Simulation summary

Q: What does DFT-LDA give for RbKO6 in C2/m?
A: The conventional cell volume (16 atoms) is 246.5 Å³ and the volume per atom is 15.41 Å³.

Task: estimate the GGA-PBE result for WMo in R3.
Answer: unit cell volume (hexagonal axes) 388.4 Å³ and number of formula units Z 12

Q: What does optPBE-vdW give for Ge7Si5C2 in R3m?
A: The cell volume V (hexagonal axes) is 813.9 Å³ and the number of formula units Z is 3.

Task: estimate the GGA-PBE result for NaAsF6 in Fm-3m.
Answer: conventional cell volume 553.5 Å³ and number of atoms in the cell 32

Q: What does SevenNet-0+D3(BJ) (machine-learned potential) give for Ga2TeSe in R3m?
A: The unit cell volume (hexagonal axes) is 322.3 Å³ and the number of formula units Z is 3.

Q: What does PBEsol+U give for Li2ZnSiS2Se2 in C2?
A: The unit cell volume (Z = 2) is 322.7 Å³ and the volume per atom is 20.17 Å³.

Task: estimate the r2SCAN meta-GGA result for Be2Ge2P3Sb in C2.
Answer: cell volume V 307.8 Å³ and number of formula units Z 2

Task: estimate the r2SCAN+rVV10 result for zinc oxide (ZnO).
Answer: cell volume 46.81 Å³, number of atoms in the cell 4 and volume per atom 11.70 Å³